Computed values

Y6Co13Cu5 in R-3m
functional: DFT (PBEsol)
volume of the conventional unit cell (hexagonal axes): 1014 Å³
number of formula units Z: 3

RaTiO3 in Pma2
functional: r2SCANh
cell volume V: 164.4 Å³
number of formula units Z: 2

MgTe2Zn in R3m
functional: DFT (PBEsol)
unit cell volume (hexagonal axes): 367.3 Å³
number of atoms in the cell: 12

AgLi2Sb in Cmcm
functional: PBEsol+D3
unit-cell volume: 300.5 Å³
number of atoms in the cell: 16

Mg6Nb5O21P in Pc
functional: r2SCANh
cell volume V (Z = 2): 854.7 Å³

Cd4HgS5 in I-4
functional: DFT (PBEsol)
unit cell volume: 496.5 Å³
number of atoms in the cell: 20

SrReON2 in P1
functional: DFT (r2SCAN)
unit cell volume: 245.4 Å³
number of formula units Z: 4
volume per atom: 12.27 Å³

CuIr2Pt in P4/mmm
functional: r2SCAN+rVV10
volume of the unit cell (4 atoms): 55.36 Å³